Computed values

Task: estimate the r²SCAN+rVV10 result for amorphous Nb72Ge14Zr14 oxide (remark: a learned potential made the glass).
Answer: mass density 4.35 g/cm3

Task: estimate the r²SCAN+rVV10 result for AlInSe₃ (R3m).
Answer: ρ 4.96 g/cm3, E_compound − E_competing phases 28 meV per atom and cohesive energy per atom 3.72 eV atom⁻¹

Q: What does r²SCAN+rVV10 give for Si–Ca–O–N glass (32.1 at.% Si, 7.5 at.% Ca, 37.4 at.% O and 22.9 at.% N) (remark: a learned potential made the glass; the cells have voids)?
A: The mass density is 2.71 g/cm3.

Q: What does DFT (r2SCAN) give for ordered HgS₀.₇₅Se₀.₂₅ (I4/mmm)?
A: The ρ is 9.367 g/cm3, the ⟨dNN⟩ is 2.743 Å, the cell length a is 5.599 Å, the cell length c is 11.05 Å and the ⟨d⟩ from the Hg site to its 6 NNs is 2.788 Å.

Task: estimate the r²SCAN+rVV10 result for HgTlFCl₂ (P2₁/m).
Answer: ρ 6.692 g/cm3, ⟨dNN⟩ 2.497 Å, cell length a 7.831 Å, b 3.935 Å, cell length c 8.248 Å and angle β between the conventional lattice vectors a and c 104.9 °

Task: estimate the r²SCAN+rVV10 result for amorphous Al51B49 oxide (remark: a learned potential made the glass).
Answer: mass density 2.520 g/cm3, elastic modulus 78.902 GPa, mean cationic coordination number ⟨CN⟩ 3.825, mean bond length 1.637 Å and ΔE_form -2.862 eV atom⁻¹

Q: What does DFT (r2SCAN) give for TaNb2Cu2Al7 (Cm)?
A: The ρ is 6.165 g/cm3, the ⟨dNN⟩ is 2.650 Å, the cell length a is 13.69 Å, the b is 5.360 Å, the cell length c is 5.049 Å and the angle β between the conventional lattice vectors a and c is 96.83 °.

Q: What does DFT (r2SCAN) give for Zr₃Lu₄O₁₂ (P1̄)?
A: The ρ is 8.00 g/cm3, the E_compound − E_competing phases is -18 meV per atom and the cohesive energy per atom is 7.43 eV atom⁻¹.